First-principles data

compound & symmetry & method & remark & result \\
\hline
Al2SbAs & #31 & r2SCAN & - & volume of the conventional unit cell 208.2 Å³; number of formula units Z 2; volume per atom 26.02 Å³ \\
MnCuGa & #194 & PET-OMat-S (machine-learned potential) & - & volume of the conventional unit cell (Z = 2) 80.58 Å³ \\
PtAuMgAg & P2/m & PBEsol & - & volume of the conventional unit cell (Z = 2) 130.1 Å³ \\
Mn5PtAs2 & #38 & r²SCAN+rVV10 & - & volume of the conventional unit cell (16 atoms) 249.4 Å³; volume per atom 15.59 Å³ \\
YScV2Si4S4 & #107 & PBEsol & - & volume of the conventional unit cell 373.5 Å³; number of atoms in the cell 24 \\
Mo6AlGe & Pm-3 & r2SCAN & - & volume of the conventional unit cell (8 atoms) 120.5 Å³; volume per atom 15.07 Å³ \\
chalcopyrite MgSiN2 & I-42d & SevenNet-0+D3(BJ) (machine-learned potential) & - & volume of the conventional unit cell (16 atoms) 168.6 Å³ \\
TaVTi4Ga2 & I4/mmm & r2SCAN & - & volume of the conventional unit cell (Z = 2) 256.2 Å³ \\
Zn2SnS4 & #121 & r²SCAN+rVV10 & - & volume of the conventional unit cell (14 atoms) 308.4 Å³; volume per atom 22.03 Å³ \\
La2PdZnSb2O2 & P-4m2 & r2SCAN & - & volume of the conventional unit cell 169.7 Å³; number of formula units Z 1 \\
tungsten & - & LDA & - & volume of the conventional unit cell 30.78 Å³; number of atoms in the cell 2 \\
Ge2ZrNbO6 & #25 & PET-MAD-S 1.6 (machine-learned potential) & - & volume of the conventional unit cell 136.9 Å³; number of formula units Z 1 \\
Pb2H2Cl4 & P21/c & rVV10 & - & volume of the conventional unit cell 419.0 Å³; number of formula units Z 2 \\
MgCu6Ge2 & #123 & r2SCAN & - & volume of the conventional unit cell (9 atoms) 127.1 Å³ \\
Na3RhH4 & Immm & r2SCAN & - & volume of the conventional unit cell (Z = 2) 199.5 Å³ \\
NaAgIn2S4 & I-4 & vdW-DF3-opt2 & - & volume of the conventional unit cell (Z = 2) 409.3 Å³; volume per atom 25.58 Å³ \\
Pb3Sn2SeSTe3 & #5 & LDA & - & volume of the conventional unit cell (40 atoms) 1158 Å³ \\
ZnPt2O5 & #31 & HSE06 & - & volume of the conventional unit cell 172.8 Å³; number of formula units Z 2; volume per atom 10.80 Å³ \\
BaPaHfSiN3 & #63 & r²SCAN+rVV10 & - & volume of the conventional unit cell (28 atoms) 483.3 Å³; volume per atom 17.26 Å³ \\
EuBiO2Br2 & #99 & r²SCAN+rVV10 & - & volume of the conventional unit cell (Z = 1) 122.5 Å³ \\
MoO3 & Pm & r²SCAN+rVV10 & - & volume of the conventional unit cell 157.0 Å³; number of atoms in the cell 12 \\
SrV(BO3)2 & #2 & r²SCAN+U & - & volume of the conventional unit cell 111.0 Å³; number of formula units Z 1; volume per atom 11.10 Å³ \\
Ru4Au5 & I4/mmm & r2SCAN & - & volume of the conventional unit cell (Z = 2) 284.3 Å³; volume per atom 15.80 Å³ \\
In3Te2S2 & #12 & r²SCAN+rVV10 & - & volume of the conventional unit cell 367.4 Å³; number of formula units Z 2; volume per atom 26.24 Å³ \\
CdZnTe2 & P-4m2 & r²SCAN+rVV10 & - & volume of the conventional unit cell (4 atoms) 124.9 Å³; volume per atom 31.22 Å³ \\
Mo6SnPb & P4/mmm & HSE06 & - & volume of the conventional unit cell (Z = 1) 133.6 Å³; volume per atom 16.70 Å³ \\
CaMgAg4 & #216 & PBEsol & - & volume of the conventional unit cell (24 atoms) 477.9 Å³ \\
SrAg2 & #74 & MACE-MPA-0 (machine-learned potential) & - & volume of the conventional unit cell 320.3 Å³; number of atoms in the cell 12 \\
Ni13Pd4PtIn6N4 & #25 & r2SCAN & - & volume of the conventional unit cell 352.0 Å³; number of atoms in the cell 28 \\
La3FeO & #221 & LDA+U & doubtful & volume of the conventional unit cell (Z = 1) 118.3 Å³ \\
zinc-blende titanium carbide & #216 & PBE & - & volume of the conventional unit cell 106.1 Å³; number of atoms in the cell 8 \\
Al2Si2O7 & #14 & r²SCAN+rVV10 & - & volume of the conventional unit cell (22 atoms) 226.8 Å³; volume per atom 10.31 Å³ \\